First-principles data

Within r2SCAN, ErRu2Si2 (I4/mmm) is found to have a unit cell volume (10 atoms) of 162.9 Å³.

Within N12, MgPb3Sn2Se6 (P3m1) is found to have a unit cell volume of 320.7 Å³ and a number of atoms in the cell of 12.

cubic KTaO3 was studied in PET-OMAD-S (machine-learned potential), where its unit cell volume (Z = 1) equals 63.29 Å³.

TiTaSe2Te2 (Pm) was studied in MACE-MPA-0 (machine-learned potential), where its cell volume V (Z = 1) equals 165.3 Å³.

Within GFN1-xTB (tight binding), HfSi5C6 (P3m1) is found to have a conventional cell volume (Z = 1) of 145.1 Å³ and a volume per atom of 12.09 Å³.

Within r²SCAN+rVV10, C4H12O14P2Zn (P-1) is found to have a volume of the unit cell (33 atoms) of 301.6 Å³ and a volume per atom of 9.140 Å³.

LuHfPd2 (Pm) was studied in HSE06, where its volume of the conventional unit cell equals 78.96 Å³ and its number of atoms in the cell equals 4.

InBF4 (I41/a) was studied in PBE, where its volume of the conventional unit cell (24 atoms) equals 395.5 Å³ and its volume per atom equals 16.48 Å³.

Within r2SCAN, SrRh2P2 (I4/mmm) is found to have a unit-cell volume (Z = 2) of 184.9 Å³.

Within r2SCAN, Yb2TiS4 (Cmmm) is found to have a unit cell volume (Z = 2) of 316.4 Å³ and a volume per atom of 22.60 Å³.

Within r2SCAN, Sc3PdGe3 (C2/m) is found to have a volume of the conventional unit cell of 516.3 Å³, a number of formula units Z of 4 and a volume per atom of 18.44 Å³.

Within r2SCAN, SrZr5SbN3 (I-4m2) is found to have a cell volume of 742.8 Å³ and a number of atoms in the cell of 40.